| Compound | Symmetry | System | Theory | Remark | Result |
|---|---|---|---|---|---|
| La2PtAg | P4/mmm | - | DFT (r2SCAN) | - | density of states at the Fermi level 1.01 per eV per atom |
| Y2HfIr3 | P4/mmm | neutral Ir vacancy (12-fold site), 24-atom cell, from the pure elements | DFT (r2SCAN) | - | formation energy 1.47 eV |
| XeIF7(001)/tetragonal ZrO2(001) heterointerface | - | - | r²SCAN+rVV10 with HSE06 band edges | - | band offset VBM(XeIF7) − VBM(ZrO2) -2.24 eV; band offset CBM(XeIF7) − CBM(ZrO2) -3.24 eV |
| Mo5B2P | I4/mcm | - | DFT (r2SCAN) | - | superconducting gap Δ 2.3 meV; relative spread of SC gap values 30 %; London penetration depth λL 56 nm; superconducting coherence length 20 nm; phonon-enhanced Sommerfeld coefficient 23 mJ/(K² mol of formula units); sum of the spin-up and spin-down DOS at the Fermi energy 0.60 per eV per atom |
| EuCm3V4O16 | #21 | - | DFT (r2SCAN) | - | me* (DOS) 15 m0; conduction-band effective DOS at 300 K 1.5e+21 cm^-3; ΔE to next CB (same spin) 2.42 eV; opposite-spin CB edge relative to the overall CB minimum 2.53 eV; effective mass of holes 12 m0; density-of-states mass md* for holes 13 m0 |
| glassy Fe77Co10B13 | - | - | DFT (r2SCAN) | a learned potential made the glass | harmonic phonon specific heat at 500 K 0.470 kJ/(kg K); harmonic phonon specific heat at 600 K 0.477 kJ/(kg K) |
| 23.4In2O3·18.4Ga2O3·31.2SnO2·27ZnO glass | - | - | r²SCAN+rVV10 | a learned potential made the glass | Cahill-Pohl minimum thermal conductivity at 300 K 0.93 W/mK; high-temperature limit of the Cahill-Pohl minimum thermal conductivity 1.0 W/mK; longitudinal sound velocity 5.05 km s⁻¹; transverse sound velocity 2.56 km s⁻¹ |
| La2BiNF | #119 | - | DFT (r2SCAN) | - | per-atom electron population of the occupied La(5d) states 1.5; band center ε_5d − EF of occupied La states -3.25 eV; per-atom electron population of the occupied La(4f) states 0.2; band center ε_4f − EF of occupied La states -2.18 eV; per-atom electron population of the occupied Bi(6s) states 1.8; band center ε_6s − EF of occupied Bi states -10.27 eV |
| Tl2Sm2NpS6 | #12 | - | r²SCAN+rVV10 | - | net non-4f magnetic moment 0.00 μB per formula unit |
| CaPdPtIn5 | Imm2 | - | DFT (r2SCAN) | - | shear elastic modulus 27.3 GPa; elastic modulus (E) 72.7 GPa; Poisson's ratio ν 0.33; theoretical density 8.28 g/cm3; B 69.8 GPa; universal elastic anisotropy index 0.22 |
| HfSnWSe6 | #162 | - | r²SCAN+rVV10 | the magnetic order is undecided | largest atom-resolved magnetic moment 0.81 Bohr magnetons; magnetization 0.00 T; abs((N_↑ − N_↓)/(N_↑ + N_↓)) at EF 0.00 %; energy by which FM order is favored over the best competing order -1 meV per magnetic atom |
| CeRu4P12(100) surface | #204 | terminated by 4 P, with 4 Ru beneath | DFT (r2SCAN) | - | electron work function 4.91 eV |